Computed values

[r²SCAN] La3Co4Ge4 [I-43m]: electrons per atom (filled shells, Ge 4s) = 1.4, band centre from the Fermi level (filled shells, Ge 4s) = -8.93 eV, electrons per atom (filled shells, Ge 4p) = 2.9, band centre from the Fermi level (filled shells, Ge 4p) = -2.94 eV
[r2SCAN+U+rVV10] triclinic NaCuCl₃ [P1̄]: electrons per atom (filled shells, Cu 3d) = 9.3, band centre from the valence band top (filled shells, Cu 3d) = -3.30 eV, electrons per atom (filled shells, Cl 3p) = 5.6, band centre from the valence band top (filled shells, Cl 3p) = -1.82 eV
[r2SCAN+U] monoclinic Hg₃NpSe₂Cl₆ [C2/m]: electrons per atom (filled shells, Hg 5d) = 9.9, band centre from the valence band top (filled shells, Hg 5d) = -5.81 eV, electrons per atom (filled shells, Np 6d) = 2.2, electrons per atom (filled shells, Np 5f) = 3.8, band centre from the valence band top (filled shells, Np 5f) = -1.02 eV, electrons per atom (filled shells, Se 4p) = 4.6
[r²SCAN] orthorhombic Sc₁₃Zr₃ [Amm2]: electrons per atom (filled shells, Sc 3d) = 1.8, band centre from the Fermi level (filled shells, Sc 3d) = -0.94 eV, electrons per atom (filled shells, Zr 4d) = 3.2, band centre from the Fermi level (filled shells, Zr 4d) = -1.05 eV
[r²SCAN] tetragonal ScRhCu₂ [I4/mmm]: electrons per atom (filled shells, Sc 3d) = 2.0, band centre from the Fermi level (filled shells, Sc 3d) = -2.49 eV, electrons per atom (filled shells, Rh 4d) = 8.6, band centre from the Fermi level (filled shells, Rh 4d) = -2.33 eV, electrons per atom (filled shells, Cu 3d) = 9.7, band centre from the Fermi level (filled shells, Cu 3d) = -2.79 eV
[r2SCAN+U] Ag2CrO2(PO4) [C2/m]: electrons per atom (filled shells, Ag 4d) = 9.8, band centre from the valence band top (filled shells, Ag 4d) = -2.11 eV, electrons per atom (filled shells, Cr 3d) = 3.9, band centre from the valence band top (filled shells, Cr 3d) = -4.42 eV, electrons per atom (filled shells, P 3p) = 1.0, band centre from the valence band top (filled shells, P 3p) = -6.44 eV
[r²SCAN] tetragonal YNi₂Ga₂ [I4/mmm]: electrons per atom (filled shells, Y 4d) = 2.0, band centre from the Fermi level (filled shells, Y 4d) = -2.50 eV, electrons per atom (filled shells, Ni 3d) = 8.8, band centre from the Fermi level (filled shells, Ni 3d) = -2.09 eV, electrons per atom (filled shells, Ga 4s) = 1.2, band centre from the Fermi level (filled shells, Ga 4s) = -7.00 eV
[r2SCAN+rVV10] C11H7Cl3N2O [P-1]: electrons per atom (filled shells, N 2p) = 3.6, band centre from the valence band top (filled shells, N 2p) = -4.66 eV, electrons per atom (filled shells, Cl 3p) = 5.0, band centre from the valence band top (filled shells, Cl 3p) = -3.41 eV
[r²SCAN] monoclinic Hf₄NiGe₄ [C2/m]: electrons per atom (filled shells, Hf 5d) = 3.2, band centre from the Fermi level (filled shells, Hf 5d) = -2.55 eV, electrons per atom (filled shells, Ni 3d) = 8.8, band centre from the Fermi level (filled shells, Ni 3d) = -2.27 eV, electrons per atom (filled shells, Ge 4s) = 1.3, band centre from the Fermi level (filled shells, Ge 4s) = -9.74 eV
[r2SCAN+rVV10] monoclinic KBaCuBr₄ [P2₁/m]: electrons per atom (filled shells, K 3p) = 6.0, band centre from the valence band top (filled shells, K 3p) = -13.77 eV, electrons per atom (filled shells, Ba 5p) = 6.0, band centre from the valence band top (filled shells, Ba 5p) = -12.97 eV, electrons per atom (filled shells, Cu 3d) = 9.9, band centre from the valence band top (filled shells, Cu 3d) = -0.75 eV
[r2SCAN+U] Na2ScPuO6 [R-3]: electrons per atom (filled shells, O 2p) = 4.7, band centre from the valence band top (filled shells, O 2p) = -1.89 eV
[r2SCAN+rVV10] monoclinic Rb₃LaAc₂Te₆ [C2/m]: electrons per atom (filled shells, Ac 5f) = 0.4, band centre from the valence band top (filled shells, Ac 5f) = -1.82 eV, electrons per atom (filled shells, Te 5s) = 1.7, band centre from the valence band top (filled shells, Te 5s) = -9.41 eV, electrons per atom (filled shells, Te 5p) = 4.8, band centre from the valence band top (filled shells, Te 5p) = -1.06 eV
[r²SCAN] trigonal Mg₂Ti [P3̄m1]: electrons per atom (filled shells, Ti 3d) = 3.0, band centre from the Fermi level (filled shells, Ti 3d) = -1.19 eV
[r²SCAN] tetragonal LaFeTh₂N₅ [I4/mcm]: electrons per atom (filled shells, La 5d) = 1.3, band centre from the Fermi level (filled shells, La 5d) = -3.21 eV, electrons per atom (filled shells, La 4f) = 0.2, band centre from the Fermi level (filled shells, La 4f) = -2.19 eV, electrons per atom (filled shells, Fe 3d) = 6.0, band centre from the Fermi level (filled shells, Fe 3d) = -4.44 eV
[r²SCAN] trigonal Rb₃SrPb₂F₉ [P3̄m1]: electrons per atom (filled shells, Rb 4p) = 6.0, band centre from the valence band top (filled shells, Rb 4p) = -10.24 eV, electrons per atom (filled shells, Pb 6s) = 1.9, band centre from the valence band top (filled shells, Pb 6s) = -5.00 eV, electrons per atom (filled shells, Pb 6p) = 0.7, band centre from the valence band top (filled shells, Pb 6p) = -4.07 eV
[r²SCAN] orthorhombic Sc₃PdGaAl₂Ge₂ [Amm2]: electrons per atom (filled shells, Sc 3d) = 1.9, band centre from the Fermi level (filled shells, Sc 3d) = -2.31 eV, electrons per atom (filled shells, Pd 4d) = 9.2, band centre from the Fermi level (filled shells, Pd 4d) = -4.52 eV, electrons per atom (filled shells, Ga 4s) = 1.1, band centre from the Fermi level (filled shells, Ga 4s) = -7.42 eV